Calculated properties

MgLiP in P4/nmm by PBEsol -> bulk modulus 60 GPa
Ba2Ag4Ga3Ge in P-4m2, No. 115 by r2SCAN -> bulk modulus 56 GPa
TiNiCu in I4mm, No. 107 by r2SCAN -> bulk modulus 175 GPa
Mg2P2Se6 in R-3, No. 148 by r2SCAN+rVV10 -> bulk modulus 28 GPa
W4AlGeC2 in P-6m2, No. 187 by PBEsol -> bulk modulus 228 GPa
TeOCl4 in I4/m, No. 87, using the WOCl4 cell parameters by rev-vdW-DF2 -> bulk modulus 27 GPa
Ti2Cu2Ga in P4/mbm, No. 127 by r2SCAN -> bulk modulus 137 GPa
Mn2PtB2 in Cmmm by MACE-MPA-0 (machine-learned potential) (remark: doubtful: it relaxed to a cell whose proportions differ from the given one's by over 8%) -> bulk modulus 192 GPa
alpha-strontium metatantalate by r2SCAN -> bulk modulus 137 GPa
Cu3Mn4ThO12 in Im-3 by r2SCAN+U -> bulk modulus 212 GPa
NaMn2O4 in Pnma by r2SCAN+U -> bulk modulus 119 GPa
Ni6Ga8Si in R-3 by r2SCAN -> bulk modulus 149 GPa
BaCdPb in P6_3/mmc, No. 194 by HSE06 -> bulk modulus 28 GPa
Co3Ni4Pt in P2/m by PET-OMat-S (machine-learned potential) -> bulk modulus 186 GPa
zinc hexathiohypodiphosphate (Zn2P2S6) in C2/m, No. 12 by r2SCAN+rVV10 -> bulk modulus 36 GPa
Ta2Mo2CN3 in Pmm2, No. 25 by PBEsol -> bulk modulus 360 GPa